Simulation summary

crystal & symmetry & case & method & remark & result \\
\hline
amorphous Mg0.8Si0.2O1.03N0.11 on 4H-SiC & - & - & r2SCAN with hybrid band edges & a learned potential made the glass & valence-band offset ΔE$_{v}$ (barrier for holes from 4H-SiC into Mg$_{0.8}$Si$_{0.2}$O$_{1.03}$N$_{0.11}$) 1.834 eV \\
monoclinic Ca$_{2}$VO$_{7}$As & Cm & mobile electrons & r2SCAN + SOC & The electrons are so heavy that they may hop rather than move in bands, which the calculation assumes & (PF/τ)_max (300 K) 12 ×10¹⁰ W/(m K² s); (PF/τ)_max (600 K) 11 ×10¹⁰ W/(m K² s); (PF/τ)_max (900 K) 9.2 ×10¹⁰ W/(m K² s) \\
tetragonal C$_{4}$H$_{6}$HgN$_{8}$ & I4$_{1}$/a & (001) facet, outermost layer half a plane of Hg, subsurface N, 2 N (out of N$_{2}$H), CN, H (out of N$_{2}$H), H, H, C, half a plane of Hg and N, from the bulk band edges & r2SCAN+rVV10 & - & CBM depth below vacuum 3.35 eV \\
tetragonal AlVFe$_{2}$ & P4/mmm & - & DFT-r2SCAN & - & principal component of the electric field gradient at the iron site -1.43 ×10²¹ V/m²; quadrupole asymmetry parameter for iron 0.00; principal component of the electric field gradient at the vanadium site 1.62 ×10²¹ V/m²; quadrupole asymmetry parameter for vanadium 0.00; V quadrupolar coupling constant C$_{Q}$ (absolute value) 2.04 MHz; V NQR frequency ν$_{NQR}$ (highest line) 0.437 MHz \\
cubic CsYSe$_{2}$O$_{6}$ & Pa-3 & - & DFT-r2SCAN & - & Cs-projected mean phonon frequency 61 1/cm; Y-projected mean phonon frequency 184 1/cm; Se-projected mean phonon frequency 257 1/cm; O-projected mean phonon frequency 396 1/cm \\
triclinic C$_{22}$H$_{29}$BO$_{4}$ & P1 & - & r2SCAN+rVV10 & - & heat of formation -0.27 eV/atom \\
Pb0.625V0.375O & P4/nmm & random alloy & r2SCAN+rVV10 & The cell didn't keep the structure that is given, since its atoms moved up to 1.7 Å from their sites, so its values are those of a distorted form & average length of the lead–oxygen bonds in this structure 2.44 Å; average length of the vanadium–oxygen bonds in this structure 1.96 Å \\
ordered CdS$_{0.5}$Se$_{0.5}$ & - & freestanding sheet & DFT-r2SCAN & without LO-TO splitting & highest-frequency Γ mode without LO–TO splitting 232 1/cm \\
monoclinic AuCuCa$_{2}$ & P2$_{1}$/m & - & DFT-r2SCAN & - & reflectance (λ = 450 nm) 51 %; reflectance (λ = 550 nm) 56 %; reflectance (λ = 633 nm) 55 %; reflectance (λ = 650 nm) 56 % \\
monoclinic RuRhCa$_{2}$O$_{6}$ & P2$_{1}$/c & - & r2SCAN + SOC & - & orbital moment μ$_{L}$ of Rh for spins parallel to [1 0 0.61] 0.027 μB; orbital moment μ$_{L}$ of Ru for spins parallel to [1 0 0.61] -0.002 μB; orbital moment μ$_{L}$ of Rh for spins parallel to [1 0 −0.46] 0.025 μB; orbital moment μ$_{L}$ of Ru for spins parallel to [1 0 −0.46] -0.002 μB \\
hexagonal Sn$_{4}$Th$_{5}$ & P6$_{3}$/mcm & - & DFT-r2SCAN & - & product of resistivity and electron mean free path along the least favourable axis 46.3 ×10⁻¹⁶ Ω m² \\
monoclinic Cu$_{3}$KSe$_{2}$ & C2/m & - & DFT-HSE06 & - & calculated smallest valence-to-conduction band separation at the same k-point 1.06 eV; calculated fundamental gap including spin–orbit effects 1.03 eV \\
trigonal SnKCsF$_{6}$ & P312 & - & DFT-r2SCAN & - & heat of formation -2.97 eV/atom \\
Cr8Ru16CuAl7 & Fm-3m & - & DFT-r2SCAN & - & heat of formation -0.28 eV/atom \\
PtAu3 & R-3m & - & DFT-r2SCAN & - & mass density 19.33 g/cc; decomposition energy (negative if stable) 10 meV/atom; E$_{coh}$ 3.98 eV/atom; DOS at E$_{F}$ 0.37 per eV per atom \\
tetragonal Ga$_{4}$Pt$_{3}$NiLa$_{2}$ & P-4m2 & - & DFT-r2SCAN & - & principal component of the electric field gradient at the lanthanum site 5.16 ×10²¹ V/m²; quadrupole asymmetry parameter for lanthanum 0.24; La quadrupolar coupling constant C$_{Q}$ (absolute value) 25.7 MHz; La NQR frequency ν$_{NQR}$ (highest line) 5.47 MHz; principal component of the electric field gradient at the nickel site 2.20 ×10²¹ V/m²; quadrupole asymmetry parameter for nickel 0.00 \\
orthorhombic SnPd$_{2}$ & Pnma & T = 300 K & DFT-r2SCAN & - & cubic anharmonicity of the forces at classical thermal amplitudes as a percentage of the harmonic term 24; four-phonon scattering as a percentage of all scattering of heat-carrying phonons 16; percentage of lattice thermal conductivity from wave-like tunnelling 25 \\
YCu4Al & Cmmm & - & DFT-r2SCAN & - & mean atoms-in-molecules (AIM) charge on Y 1.71 e; mean atoms-in-molecules (AIM) charge on Cu -0.74 e; mean atoms-in-molecules (AIM) charge on Al 1.24 e \\
hexagonal Zr$_{2}$Ta$_{3}$Sc & P-62m & - & SevenNet-l3i5 (machine-learned potential) & - & min. optical phonon freq. at Γ (imag. as negative) 60.18 1/cm \\
HfZrIr2As2 & P-4m2 & - & DFT-r2SCAN & - & calculated minimum vertical band gap 0.248 eV \\
tetragonal pentamolybdenum trisilicide (110) on cubic BaMoO$_{3}$(110) & - & - & r2SCAN+rVV10 & - & work of interfacial separation 1.91 J m-2; shortest interatomic distance across the interface 1.73 Å; Φ(Mo$_{5}$Si$_{3}$) − Φ(BaMoO$_{3}$) 1.25 eV \\
SrCa3O4 & Pm-3m & interstitial F & r2SCAN, against HSE06's band edges & - & donor ionization energy 3.25 eV; acceptor ionisation energy (E$_{A}$ − E$_{V}$) 1.78 eV; deepest defect level measured from the nearest band edge 1.78 eV \\
type-II clathrate NaSi$_{17}$ & - & - & DFT-r2SCAN & - & mean atoms-in-molecules (AIM) charge on Na 0.86 e; mean atoms-in-molecules (AIM) charge on Si -0.05 e \\
tetragonal AlHg$_{2}$CuS$_{4}$ & I-4 & self-localized hole & DFT-r2SCAN & no self-trapped carrier was found & E$_{trap}$ 0.00 eV \\